Computed values

With r²SCAN+rVV10, we obtain for amorphous (HfO$_{2}$)$_{0.47}$(ZrO$_{2}$)$_{0.4}$(TiO$_{2}$)$_{0.13}$ (remark: a learned potential made the glass) a density of 7.44 g/cm³.
Calculations on a random alloy of Ce0.25La0.75Fe2P2 in I4/mmm with DFT (r2SCAN) yield a density of 6.19 g/cm³.